Computed values

| Crystal | Space group | Theory | Result |
|---|---|---|---|
| C4H4N4O2 | P21/c | r2SCAN+rVV10 | occupation n_2p per N atom 3.3; centre of gravity of the occupied N 2p states with respect to the top of the valence band -4.69 eV |
| Nb2MnAu9 | No. 123 | optPBE-vdW | net magnetic moment μ 0.4 μB per atom |